Computed values

compound, symmetry, functional, result
RbLi2F3, "Immm, #71", DFT (r2SCAN), volume of the unit cell 145.5 Å³; number of formula units Z 2
InAlPAs, "P3m1, #156", DFT (PBEsol), volume of the unit cell (4 atoms) 96.29 Å³; volume per atom 24.07 Å³
TaNbAs2, "Pc, #7", hybrid DFT (HSE06), volume of the unit cell 137.7 Å³; number of formula units Z 2
K2PbTiO4, I-4m2, MACE-MPA-0 (machine-learned potential), volume of the unit cell (16 atoms) 258.2 Å³
ZnHg3Te4, P-43m, AM05, volume of the unit cell 265.8 Å³; number of formula units Z 1
SrIn2P2, P63/mmc, hybrid DFT (HSE06), volume of the unit cell (Z = 2) 262.9 Å³; volume per atom 26.29 Å³
K2HfO3, P63/mcm, DFT (r2SCAN), volume of the unit cell (24 atoms) 361.4 Å³
Hf4ZrS10, "C2/m, #12", PET-OMat-S+D3(BJ) (machine-learned potential), volume of the unit cell 647.0 Å³; number of formula units Z 2